Simulation summary

HSE06 + spin-orbit coupling gives holes in rock-salt CaS (Fm-3m) a thermopower at 900 K for a doping level of 1e+18 cm⁻³ of 700 μV K⁻¹, a thermopower at 900 K for a doping level of 1e+19 cm⁻³ of 502 μV K⁻¹, a thermopower at 900 K for a doping level of 1e+20 cm⁻³ of 309 μV K⁻¹ and a thermopower at 900 K for a doping level of 1e+21 cm⁻³ of 141 μV K⁻¹.

r²SCAN + spin-orbit coupling gives holes in the valence band of Mg₂SrP₂ (#164) a thermopower at 900 K for a doping level of 1e+18 cm⁻³ of 721 μV K⁻¹, a thermopower at 900 K for a doping level of 1e+19 cm⁻³ of 523 μV K⁻¹, a thermopower at 900 K for a doping level of 1e+20 cm⁻³ of 327 μV K⁻¹ and a thermopower at 900 K for a doping level of 1e+21 cm⁻³ of 148 μV K⁻¹.

r²SCAN + spin-orbit coupling predicts that holes in the valence band of GaInAsP (#160) (remark: The undoped crystal's own electrons and holes change the coefficient by 10 μV/K or more up to 10¹⁸ per cm³ at 600 K and up to 10¹⁹ at 900 K, and the second set's often at heavier doping and lower temperature too. Those values, of which some even have their sign reversed, hang on the gap, and on giving electrons and holes the same relaxation time. r2SCAN usually makes a gap too narrow. HSE06 gives these bands a gap of 0.61 eV) has a thermopower at 900 K for a doping level of 1e+18 cm⁻³ of -73 μV K⁻¹, a thermopower at 900 K for a doping level of 1e+19 cm⁻³ of 251 μV K⁻¹, a thermopower at 900 K for a doping level of 1e+20 cm⁻³ of 222 μV K⁻¹ and a thermopower at 900 K for a doping level of 1e+21 cm⁻³ of 90 μV K⁻¹.

HSE06 + spin-orbit coupling predicts that holes in the valence band of TcTa (#221) has a thermopower at 900 K for a doping level of 1e+18 cm⁻³ of 10 μV K⁻¹, a thermopower at 900 K for a doping level of 1e+19 cm⁻³ of 10 μV K⁻¹, a thermopower at 900 K for a doping level of 1e+20 cm⁻³ of 10 μV K⁻¹ and a thermopower at 900 K for a doping level of 1e+21 cm⁻³ of 10 μV K⁻¹.